DFT results

Bi2GeO5 in Cmc21 was studied in r²SCAN (remark: signs depend on the cell's orientation), where its electronic EO coefficient r23^el equals 0.61 pm/V, its electronic EO coefficient r42^el equals 0.60 pm/V, its electronic EO coefficient r33^el equals 0.09 pm/V, its electronic EO coefficient r13^el equals 0.35 pm/V and its electronic EO coefficient r51^el equals 0.33 pm/V.

Cu3Ag3P2S8 in P1 was studied in r²SCAN (remark: signs depend on the cell's orientation), where its electronic EO coefficient r11^el equals -1.46 pm/V, its electronic EO coefficient r21^el equals 0.96 pm/V, its electronic EO coefficient r62^el equals 0.92 pm/V, its electronic EO coefficient r31^el equals 0.66 pm/V, its electronic EO coefficient r53^el equals 0.62 pm/V and its electronic EO coefficient r51^el equals -0.72 pm/V.